tetragonal KMgSb (potassium magnesium antimonide) (P4/nmm, no. 129) by DFT-LDA → unit cell volume (Z = 2) 179.5 Å³, volume per atom 29.91 Å³
tetragonal SrLaSbO (P4/nmm, no. 129) by r2SCAN+rVV10 → cell volume V (8 atoms) 211.0 Å³
hexagonal SnZn2F6 (tin zinc fluoride) (P-62m, no. 189) by DFT (PBEsol) → unit cell volume 124.9 Å³, number of formula units Z 1
Ca2ZnN2 (I4/mmm) by DFT (PBEsol) → unit cell volume (Z = 2) 156.1 Å³, volume per atom 15.61 Å³
orthorhombic W3MoS8 (tungsten molybdenum sulfide) (Imm2, no. 44) by DFT-LDA → unit-cell volume 407.1 Å³, number of formula units Z 2
cubic TaRhCu4 intermetallic (F-43m, no. 216) by DFT (r2SCAN) → volume of the conventional unit cell (24 atoms) 302.7 Å³, volume per atom 12.61 Å³
monoclinic NaZn(SO4)F (C2/c, no. 15) by DFT (r2SCAN) → conventional cell volume (32 atoms) 369.9 Å³
Sn3S5Se (P3m1) by rev-vdW-DF2 → cell volume V 202.0 Å³, number of formula units Z 1
Ba2MgCl6 (C2/m) by r2SCAN+rVV10 → cell volume 463.9 Å³, number of formula units Z 2
tetragonal Tb2In3Pb3 intermetallic (P4mm, no. 99) by r2SCAN+rVV10 → conventional cell volume 208.7 Å³, number of formula units Z 1, volume per atom 26.09 Å³
monoclinic Sr8AgN2 (strontium silver nitride) (C2/m, no. 12) by r2SCAN+rVV10 → unit-cell volume (22 atoms) 959.0 Å³
monoclinic Na2MgNb4O8 (sodium magnesium niobium oxide) (P2/m, no. 10) by DFT (r2SCAN) → unit cell volume (Z = 1) 164.8 Å³, volume per atom 10.99 Å³
rhombohedral Li2Co3VO8 (lithium cobalt vanadium oxide) (R-3m, no. 166) by DFT (PBE) → unit cell volume (hexagonal axes, 42 atoms) 393.9 Å³
tetragonal Na2GeN2 (I4/mmm, no. 139) by DFT (r2SCAN) → unit cell volume (Z = 2) 162.7 Å³
rhombohedral B5P3AsSb (R3m, no. 160) by PET-MAD-S 1.6 (machine-learned potential) → unit cell volume (hexagonal axes, 30 atoms) 398.8 Å³
hexagonal V4InZnC2 (vanadium indium zinc carbide) (P-6m2, no. 187) by WC → conventional cell volume (Z = 1) 98.63 Å³
monoclinic Cs2HgGe2 (cesium mercury germanide) (C2/m, no. 12) by r2SCAN+rVV10 → unit cell volume (Z = 2) 413.1 Å³
orthorhombic NiIr2Cu3 intermetallic (Pmmm, no. 47) by hybrid DFT (HSE06) → unit cell volume 74.92 Å³, number of atoms in the cell 6
orthorhombic Ge3SeS2 (Pnma, no. 62) by r2SCAN+rVV10 → volume of the unit cell (24 atoms) 530.9 Å³
tetragonal BaCaZr2O6 (barium calcium zirconium oxide) (I-42m, no. 121) by DFT (PBE) → unit cell volume (20 atoms) 284.4 Å³
orthorhombic InGa2Sb3 (indium gallium antimonide) (Imm2, no. 44) by DFT (r2SCAN) → volume of the conventional unit cell 370.6 Å³, number of atoms in the cell 12, volume per atom 30.89 Å³
Sr3ReH7 (P63/mmc) by PET-OMAD-S+D3(BJ) (machine-learned potential) → volume of the conventional unit cell 313.8 Å³, number of formula units Z 2
hexagonal ZrSSe (P-6m2, no. 187) by PBE+D3(BJ) → cell volume 136.5 Å³, number of formula units Z 2
Ag2InGaTe4 (Ama2) by MACE-MPA-0 (machine-learned potential) → volume of the conventional unit cell 1080 Å³, number of formula units Z 4
alpha-elemental tin by rev-vdW-DF2 → unit cell volume (8 atoms) 288.2 Å³
hexagonal InHfS2 (indium hafnium sulfide) (P6_3/mmc, no. 194) by DFT (r2SCAN) → unit-cell volume 189.4 Å³, number of atoms in the cell 8
InGaTe3 (Cc) by DFT (r2SCAN) → volume of the unit cell (Z = 4) 692.6 Å³, volume per atom 34.63 Å³
rhombohedral In2GaP3 (indium gallium phosphide) (R3, no. 146) by PET-OMat-S (machine-learned potential) → unit-cell volume (hexagonal axes) 882.1 Å³, number of atoms in the cell 36, volume per atom 24.50 Å³
monoclinic TiGaSn intermetallic (P2, no. 3) by DFT (r2SCAN) → volume of the unit cell 1532 Å³, number of atoms in the cell 69, volume per atom 22.21 Å³
tetragonal IrMo4Al5 intermetallic (P4/mmm, no. 123) by vdW-DF3-opt1 → unit cell volume (10 atoms) 148.6 Å³
rhombohedral LiCa3OsO6 (lithium calcium osmium oxide) (R-3c, no. 167) by DFT (r2SCAN) → conventional cell volume (hexagonal axes) 797.3 Å³, number of formula units Z 6
anti-B-sesquioxide-type Mg3N2 (C2/m) by DFT (PBEsol) → unit cell volume (Z = 6) 347.1 Å³, volume per atom 11.57 Å³